Q: What does r²SCAN give for Ce9YO20 in P-1, no. 2?
A: The ΔE_f is -3.63 eV/atom.

Q: What does r²SCAN give for La3AcZr4O14 in R-3m, no. 166?
A: The electron DOS effective mass is 1.1 mₑ, the effective density of states in the conduction band at room temperature is 3e+19 cm^-3, the gap to the next-higher conduction band is 0.42 eV, the effective hole mass is 1.9 mₑ, the hole DOS mass m_dh is 3.6 mₑ and the N_V (300 K) is 1.7e+20 cm^-3.